At the r2SCAN with HSE06 band edges level, interstitial zinc (Zn_i) in CaZn2As2 (space group P-3m1) (in the growth that favours it most) (remark: further charges may be stable) shows an E_form at the VBM (q = +2) of 1.56 eV, an E_form at the VBM (q = +1) of 1.75 eV and an E_form at the VBM (q = 0) of 2.27 eV.
At the r2SCAN+U level, InNpO4 (space group Cmmm) shows a cell volume per atom of 14 Å^3/atom.
At the r2SCAN level, Ta2Mn3Fe (space group P6_3/mmc) shows a Ta-site Vzz of 2.00 ×10²¹ V/m², a quadrupole asymmetry parameter for tantalum of 0.15, a magnitude of e²qQ/h at the Ta site of 153 MHz, a highest NQR transition frequency for Ta of 32.8 MHz, a Mn-site Vzz of -2.29 ×10²¹ V/m² and a quadrupole asymmetry parameter for manganese of 0.47.
According to r2SCAN, SrAuP (space group P6_3/mmc) has a formation energy from the elements of -1.1 eV per atom.
According to PBEsol, CuAl5 (space group C2/m) has a density of states N(E) averaged over approximately EF ± 0.4 eV of 0.391 states/eV per atom and a frequency of the highest optical mode at Γ in the computed cell of 332.3 cm⁻¹.
According to GAM, CrNiF6 (space group R-3) (-2% biaxial strain in the (0001) plane) has a largest local magnetic moment (spin contribution) of 2.338 μB, an elastic strain energy of 2.238 meV/atom and an average in-plane normal stress (+ tensile, − compressive) of -1.129 GPa.
According to r2SCAN+U+rVV10, Rb3MnCr2Cl9 (space group P-3m1) has a m(Mn) of 4.46 μB and a m(Cr) of 3.57 μB.
At the r2SCAN level, Mg8RhAg2 (space group C2/m) shows an unscreened free-carrier plasma energy ħω_p of 5.83 eV, a smallest principal Drude plasma energy ħω_p of 5.01 eV, a lowest plasmon energy of 10.49 eV, a plasmonic FOM (−Re ε/Im ε) at 633 nm of 0.54, an absorptance averaged over the solar spectrum in the opaque limit of 24 % and a visible light transmittance of a 10 nm film of 22 %.
At the HSE06 level, PrOI (space group P4/nmm) (remark: 4f levels left out) shows a calculated monolayer bandgap Eg of 4.86 eV.
At the r2SCAN+U+rVV10 level, Ni(UO2)2(PO4)2·12H2O (space group P-1) shows a Ni-site Vzz of -1.19 ×10²¹ V/m², a quadrupole asymmetry parameter for nickel of 0.77, a magnitude of e²qQ/h at the Ni site of 4.67 MHz, a highest NQR transition frequency for Ni of 2.55 MHz, a P-site Vzz of 0.37 ×10²¹ V/m² and a quadrupole asymmetry parameter for phosphorus of 0.45.
According to r2SCAN+rVV10, a (001)-oriented Bi3ScSe6 surface (space group P2_1/m) (Se-terminated, with Se, Bi and Bi beneath) has a displacement of surface selenium atoms away from the middle of the slab of -0.12 Å.
At the r2SCAN level, AgPuO3 (space group Pnma) shows a calculated minimum direct band gap of 0.70 eV and a calculated Eg^SOC of 0.68 eV.
At the r2SCAN level, thorium(IV) phosphide (Th3P4) (space group I-43d) shows a bulk modulus K of 111 GPa. In experiments on Th3P4 (I-43d), the bulk modulus is 126 GPa.
At the r2SCAN level, Nb2RuPtSn2 (space group I-42d) (at 600 K) shows a cutoff frequency for 50% of the phonon heat transport in 100 nm grains of 66 cm⁻¹ and a cutoff frequency for 90% of the phonon heat transport in 100 nm grains of 169 cm⁻¹.
At the r2SCAN level, Ca2Ni3Ga (space group P6_3/mmc) shows a L* of 79, a CIE a* of 6, a b* coordinate in CIELAB colour space of 4 and a C* of 7.
According to PBEsol, a (041)-oriented BaCu4Te2 surface (space group Cmmm) has a surface formation energy of 0.4 J m⁻².
At the r2SCAN level, NaHf2BO2 (space group P-3m1) shows a calculated bandgap energy of 0.0 eV.
According to r2SCAN + spin-orbit coupling, silica (SiO2) (space group Cm) has a valence-band spin splitting of 0.00 meV and a conduction-band spin splitting Δc of 0.00 meV.
According to r2SCAN+rVV10, Cs5AgPoO2 (space group P4/mmm) has a m* of holes parallel to the (001) plane of 1.4 mₑ and a c-axis hole mass mh,c of 24 mₑ.
According to r2SCAN, Pt2ZnIn2 (space group Immm) has an unscreened free-carrier plasma energy ħω_p of 6.91 eV, a smallest principal Drude plasma energy ħω_p of 5.19 eV, a lowest plasmon energy of 13.62 eV, a plasmonic FOM (−Re ε/Im ε) at 633 nm of 0.71 and an absorptance averaged over the solar spectrum in the opaque limit of 34 %.
At the r2SCAN level, Sc4CuAu2Ga (space group R-3m) shows a Cu-site Vzz of 0.13 ×10²¹ V/m², a quadrupole asymmetry parameter for copper of 0.00, a magnitude of e²qQ/h at the Cu site of 0.702 MHz, a highest NQR transition frequency for Cu of 0.351 MHz, a Ga-site Vzz of -0.43 ×10²¹ V/m² and a quadrupole asymmetry parameter for gallium of 0.00.
At the Eliashberg theory (on r2SCAN's linear response, with PBEsol's spin-orbit correction) level, ScHf4Tc3O (space group P4/mmm) (spin-orbit: if heavy) shows a r2SCAN-based isotropic Migdal–Eliashberg critical temperature corrected for spin-orbit interaction where applicable of 0.5 K, an anisotropic Eliashberg Tc (r2SCAN, with any spin-orbit correction) of 1.4 K, a total EPC strength of 0.42, a logarithmic average phonon frequency ω_log of 19.7 meV, a Sommerfeld coefficient γ (r2SCAN, SOC-corrected where applicable) of 19.87 mJ/(mol K²) and a clean-limit λL (r2SCAN, SOC-corrected where applicable) of 60 nm.
At the r2SCAN shifted to the HSE06 gap level, BaAg2F8 (space group I422) shows a long-wavelength index of refraction of 1.64, a clamped-ion dielectric permittivity ε(∞) of 2.68, a refractive index at 589 nm of 1.67, a Δn(λ → ∞) of 0.145, a birefringence (λ = 589 nm) of 0.162 and an Abbe no. of 23.
According to r2SCAN, Ta2AgAl3 (space group P6_3/mmc) has a bare plasma frequency ωpl of 2.58 eV, a r.m.s. Fermi speed of 4.65 ×10⁵ m/s, a ρλ of 35.5 ×10⁻¹⁶ Ω m², a lowest Drude plasma frequency of 1.98 eV, a highest plasma frequency ωp in any direction of 3.50 eV and a ρλ product along the best axis of 20.6 ×10⁻¹⁶ Ω m².
According to r2SCAN, Fr2GeTe3O12 (space group R-3m) has an electron effective mass m* of 0.26 mₑ.
According to HSE06, a (102)-oriented Y3BiO7 surface (space group P-1) (terminated by 3 O, with 3 O and O beneath, from the bulk band edges) has a surface electron affinity of 4.4 eV.
According to r2SCAN, SrNiAuZn (space group R3m) (on the lattice of SrNiCuZn) (remark: without LO-TO splitting) has an ω_max(Γ) of 251 cm⁻¹.
According to r2SCAN+rVV10, cadmium at the bismuth position (Cd_Bi) (site 1 of 2) in SrBi2O4 (space group C2/m) (1 in 8) has a cell length a of 19.01 Å, a lattice constant b of 4.339 Å and a relative change in volume per atom of -0.781 %.
According to PET-OMat-S (machine-learned potential), NiSn2Pb2 (space group Immm) (remark: doubtful: the cell and its end members may not have kept one structure) has an enthalpy of mixing ΔH_mix from the I4/mmm end members NiSn4 and NiPb4 of -10.13 meV/atom.
According to r2SCAN, LaPt3Sb (space group I4mm) has a bare plasma frequency ωpl of 3.54 eV, a r.m.s. Fermi speed of 4.44 ×10⁵ m/s, a ρλ of 18.6 ×10⁻¹⁶ Ω m², a lowest Drude plasma frequency of 3.47 eV, a highest plasma frequency ωp in any direction of 3.69 eV and a ρλ product along the best axis of 18.2 ×10⁻¹⁶ Ω m².
At the HSE06 level, a vacancy on the antimony sublattice (V_Sb) in Al2SbAs (space group P-4m2) (remark: further charges may be stable) shows a transition level (+1/+3) above Ev of 0.05 eV, a transition level (+1/+3) below Ec of 1.33 eV, a transition level (−1/+1) above Ev of 0.64 eV and a transition level (−1/+1) below Ec of 0.74 eV.
According to Eliashberg theory (on r2SCAN's linear response, with PBEsol's spin-orbit correction), ScHf3N4 (space group Pm-3m) has a Sommerfeld coefficient γ (r2SCAN, SOC-corrected where applicable) of 8.27 mJ/(mol K²), an anisotropic Eliashberg Tc (r2SCAN, with any spin-orbit correction) of 5.8 K, a total EPC strength of 0.622, a r2SCAN-based isotropic Migdal–Eliashberg critical temperature corrected for spin-orbit interaction where applicable of 5.2 K, a superconducting gap variation across the Fermi surface (r2SCAN, SOC-corrected where applicable) of 65 % and a clean-limit λL (r2SCAN, SOC-corrected where applicable) of 31 nm.